Computed values

[r2SCAN+rVV10] MgSc2Se4 (R3m): cell volume V (hexagonal axes, 42 atoms) = 1042 Å³
[SevenNet-l3i5 (machine-learned potential)] NiAg (R3̄m, no. 166): unit cell volume (hexagonal axes) = 88.11 Å³, number of formula units Z = 3
[MACE-MPA-0 (machine-learned potential)] Pt₂AgCu₃ (P4/mmm, no. 123): unit cell volume (Z = 1) = 85.48 Å³
[PBEsol] Ti₂TcPt (Fm3̄m, no. 225): volume of the conventional unit cell = 235.8 Å³, number of formula units Z = 4
[PET-OMat-S (machine-learned potential)] NiAu₂CuIn₂ (P3m1, no. 156): cell volume = 102.4 Å³, number of formula units Z = 1
[PBEsol] Co₄GeSi (P4/mmm, no. 123): cell volume = 74.36 Å³, number of formula units Z = 1
[MACE-MPA-0 (machine-learned potential)] vacancy-ordered double perovskite cesium hexachlorotitanate: cell volume = 1190 Å³, number of formula units Z = 4
[PBE] Ti₃TaC₄ (I4/mmm, no. 139): unit cell volume (16 atoms) = 167.2 Å³
[r2SCAN+rVV10] In₅Br₃Cl₂ (C2/m, no. 12): volume of the unit cell (20 atoms) = 579.6 Å³
[r2SCAN+rVV10] CsAu₃O₂ (Cmcm, no. 63): unit cell volume = 528.0 Å³, number of formula units Z = 4
[vdW-DF] AuAg (R3̄m, no. 166): cell volume (hexagonal axes, Z = 3) = 112.7 Å³
[PET-OMat-S (machine-learned potential)] AlGaPAs (R3m, no. 160): volume of the unit cell (hexagonal axes) = 266.8 Å³, number of formula units Z = 3